Calculated properties

When MnCuO3F in Imma is calculated with r²SCAN, the E above hull is 105 meV/atom, the cohesive energy is 4.25 eV per atom, the D(EF) is 0.08 per eV per atom, the γ_bare is 1.08 mJ/(mol K²) and the calculated density is 5.41 g/cm3.
We ran r²SCAN on In2Rh3Y in P-3m1 and found that its E above hull is 11 meV/atom, its cohesive energy is 4.92 eV per atom, its D(EF) is 0.30 per eV per atom, its γ_bare is 4.20 mJ/(mol K²) and its calculated density is 9.94 g/cm3.
We ran r²SCAN on GdCoC2 in Amm2 and found that its E above hull is 14 meV/atom, its cohesive energy is 6.33 eV per atom, its D(EF) is 0.32 per eV per atom, its γ_bare is 3.00 mJ/(mol K²) and its calculated density is 8.15 g/cm3.
We ran r²SCAN on GaV in Cmmm and found that its lowest q = 0 optical phonon frequency ν_opt (minus sign if imaginary) is 180.9 cm⁻¹, its αV/3 (300 K) is 9.841 ppm/K, its macroscopic Grüneisen parameter at 300 K is 1.702, its isobaric heat capacity Cp at T = 300 K is 47.50 J/(mol K) and its S at 298.15 K is 57.18 J/(mol K).
When L12 TiAl3 in Pm-3m is calculated with PBEsol+DMFT, the electronic specific heat coefficient Cel/T is 6.064 mJ/(mol K²).
When Zn3Mg2Sr in P6/mmm is calculated with a learned potential, harmonic, on a structure that the potential relaxed and DFT didn't, the edge ratio ν_high/ν_low of the lowest-lying vibrational band gap predicted by an ML potential (1 for a gapless spectrum) is 1.46, the vibrational zero-point energy calculated with a machine learning force field is 25.0 meV/atom and the MLIP vibrational entropy S_vib at 298 K is 241.8 J/(mol K).
We ran r2SCAN+rVV10, harmonic on Zn2Ni4Y3 in Amm2 and found that its maximum phonon wavenumber at the r2SCAN level is 239 cm⁻¹, its vib. entropy (298 K, r2SCAN) is 334.8 J/(mol K), its phonon ω_min (r2SCAN, negative if imaginary, else 0) is 0 cm⁻¹, its RMS displacement of Zn along one axis at 0 K (r2SCAN+rVV10) is 0.0454 Å, its average vibrational frequency of Zn (r2SCAN) is 141 cm⁻¹ and its mean force constant of Zn (r2SCAN) is 83 N/m.
We ran PBEsol+DMFT on CoV2 in I4/mcm and found that its electronic specific heat coefficient Cel/T is 10.788 mJ/(mol K²).
When amorphous Hf0.56Ta0.44O2.22 is calculated with r2SCAN+rVV10 (remark: a learned potential made the glass), the phonon entropy at 300 K is 2.47 k_B per atom and the zero-point energy per atom is 69.7 meV/atom.
We ran PBEsol+DMFT on VS2 in R3m (at 0.5 GPa) and found that its electronic specific heat coefficient Cel/T is 11.139 mJ/(mol K²).
When SnNi4GeS8 in F-43m is calculated with PBEsol+DMFT, the electronic specific heat coefficient Cel/T is 53.68 mJ/(mol K²).
We ran r²SCAN on antiperovskite RhMn3N and found that its E above hull is 0.0 meV/atom, its cohesive energy is 4.50 eV per atom, its D(EF) is 0.39 per eV per atom, its γ_bare is 4.65 mJ/(mol K²) and its calculated density is 7.73 g/cm3.
We ran PBEsol+DMFT on AlCu5Co2 in R-3m ([0001] axis strained uniaxially by +0.75%) and found that its electronic specific heat coefficient Cel/T is 71.480 mJ/(mol K²).
We ran r²SCAN on PdFeZr2 in P4/mmm and found that its E above hull is 61 meV/atom, its cohesive energy is 5.40 eV per atom, its D(EF) is 0.66 per eV per atom, its γ_bare is 6.24 mJ/(mol K²) and its calculated density is 8.12 g/cm3.
We ran r²SCAN on half-Heusler TiIrSb in F-43m and found that its vibrational entropy S_vib at T = 50 K is 7.8 J/(mol K), its vibrational entropy S_vib at T = 100 K is 28.8 J/(mol K), its vibrational entropy S_vib at T = 200 K is 67.2 J/(mol K), its vibrational entropy S_vib at T = 298 K is 93.9 J/(mol K), its vibrational entropy S_vib at T = 600 K is 144.3 J/(mol K) and its vibrational entropy S_vib at T = 1000 K is 182.1 J/(mol K).
When CuSn with 5 of 10 Sn atoms replaced by Zn is calculated with r²SCAN (remark: it fails the test of stability), the relative volume change upon formation from the pure elements is -0.860 %, the heat of formation (ΔH_form) is 0.0428 eV/atom and the energy relative to the lowest-energy decomposition products is 0.12 eV/atom.
When KAlBr4 (potassium tetrabromoaluminate) in Pnna is calculated with r2SCAN+rVV10, the constant-volume heat capacity at 50 K is 77.4 J/(mol K), the constant-volume heat capacity at 100 K is 110.4 J/(mol K), the constant-volume heat capacity at 200 K is 132.6 J/(mol K), the constant-volume heat capacity at 298 K is 141.0 J/(mol K), the constant-volume heat capacity at 600 K is 147.0 J/(mol K) and the constant-volume heat capacity at 1000 K is 148.8 J/(mol K).
We ran PBEsol+DMFT on PdPtNi2Ge2 in P4mm and found that its electronic specific heat coefficient Cel/T is 2.634 mJ/(mol K²).
We ran r²SCAN on Eu(IO3)2 in C2/c and found that its E above hull is 69 meV/atom, its cohesive energy is 3.52 eV per atom, its D(EF) is 0.45 per eV per atom, its γ_bare is 9.54 mJ/(mol K²), its calculated density is 5.60 g/cm3 and its energy of formation including the spin-orbit interaction is -1.089 eV per atom.
We ran r²SCAN on AuSbO3 in C2/m and found that its constant-volume heat capacity at 50 K is 24.0 J/(mol K), its constant-volume heat capacity at 100 K is 45.5 J/(mol K), its constant-volume heat capacity at 200 K is 76.0 J/(mol K), its constant-volume heat capacity at 298 K is 95.0 J/(mol K), its constant-volume heat capacity at 600 K is 115.0 J/(mol K) and its constant-volume heat capacity at 1000 K is 121.0 J/(mol K).
When PtY8P3Se4 in R-3m is calculated with r²SCAN, the E above hull is 40 meV/atom, the cohesive energy is 5.61 eV per atom, the D(EF) is 0.58 per eV per atom, the γ_bare is 21.9 mJ/(mol K²), the calculated density is 5.75 g/cm3 and the energy of formation including the spin-orbit interaction is -1.924 eV per atom.
We ran r²SCAN on AuAg2Mg8 in C2/m and found that its E above hull is 36 meV/atom, its cohesive energy is 2.29 eV per atom, its D(EF) is 0.31 per eV per atom, its γ_bare is 7.9 mJ/(mol K²), its calculated density is 4.58 g/cm3 and its energy of formation including the spin-orbit interaction is -0.219 eV per atom.
We ran r²SCAN on LaNp4O12 in C2/m and found that its E above hull is 73 meV/atom, its cohesive energy is 6.52 eV per atom, its D(EF) is 0.10 per eV per atom, its γ_bare is 4.1 mJ/(mol K²), its calculated density is 7.26 g/cm3 and its energy of formation including the spin-orbit interaction is -3.302 eV per atom.
We ran r²SCAN on V3N2 in R-3c and found that its E above hull is 47 meV/atom, its cohesive energy is 5.87 eV per atom, its D(EF) is 0.70 per eV per atom, its γ_bare is 8.20 mJ/(mol K²) and its calculated density is 6.18 g/cm3.